r2SCANh gives LuCd4O(BO3)3 [Cm] a cell volume V (36 atoms) of 420.1 Å³.

r2SCAN predicts that MnCoP4 [P2/m] has a volume of the unit cell of 77.28 Å³ and a number of atoms in the cell of 6.